Nb4AlC3 MAX phase, substitutional Si impurity at the C site (site 1 of 2), 4.17% Si substitution | r²SCAN | DOS near EF (about ±0.4 eV): 0.315 states/eV per atom
hexagonal Y2CuGeBi (space group P6_3/mmc) | r²SCAN | DOS near EF (about ±0.4 eV): 0.226 states/eV per atom
monoclinic Mg2HfIn (space group C2/m) | OFR2 | DOS near EF (about ±0.4 eV): 0.423 states/eV per atom
Hf3Co4Ge4 (space group Immm) | BEEF-vdW | DOS near EF (about ±0.4 eV): 0.712 states/eV per atom
tetragonal W4Rh5Zn (space group P4/mmm) | HSE | DOS near EF (about ±0.4 eV): 0.393 states/eV per atom
Sc3AsTe3 (space group P21/m) | HSE | DOS near EF (about ±0.4 eV): 0.095 states/eV per atom
monoclinic Sc2Pd2Pt2Zn3 (space group Cm) | DFT-LDA | DOS near EF (about ±0.4 eV): 0.347 states/eV per atom
Cu3Au-type Pt3Pb | rSCAN | DOS near EF (about ±0.4 eV): 0.319 states/eV per atom
La2Pd4GaAs3 (space group P-4m2), neutral Ga-on-La antisite, 30-atom cell | r²SCAN | DOS near EF (about ±0.4 eV): 0.474 states/eV per atom
Co2ZrSi2 (space group I4/mmm), Cd substituting for Zr, 1 in 5 | r2SCAN+SOC | DOS near EF (about ±0.4 eV): 0.480 states/eV per atom
MgYAg6 (space group C2/m), neutral Ag vacancy (next to 8 Ag, 3 Mg and 1 Y), 32-atom cell | GGA-PBEsol | DOS near EF (about ±0.4 eV): 0.405 states/eV per atom
Y4ZnC2Bi (space group P-6m2), Zr substituting for Y (site 2 of 2), 1 in 16 | r2SCAN+rVV10 | DOS near EF (about ±0.4 eV): 0.578 states/eV per atom
hexagonal CaPtBi2 (space group P-6m2) | r²SCAN | DOS near EF (about ±0.4 eV): 0.475 states/eV per atom | Γ-point frequency of the computational cell's topmost phonon branch: 141.9 cm⁻¹
Pd4Au2Cu5 (space group C2/m) | HSE03 | DOS near EF (about ±0.4 eV): 0.258 states/eV per atom
hexagonal YbAgBi (space group P6_3mc), substitutional As impurity at the Bi site, 1 in every 12 substituted | MS-PBEl (remark: doubtful) | DOS near EF (about ±0.4 eV): 0.104 states/eV per atom
hexagonal AlIn2As3 (space group P6_322) | HISS | DOS near EF (about ±0.4 eV): 0.286 states/eV per atom | arithmetic mean of the Voigt and Reuss shear moduli: 20.93 GPa | Hill-averaged Young's modulus: 57.93 GPa | Γ-point frequency of the computational cell's topmost phonon branch: 220.5 cm⁻¹ | mixing enthalpy with respect to P63/mmc AlAs and P63/mmc InAs: 65.90 meV atom⁻¹ | νH: 0.384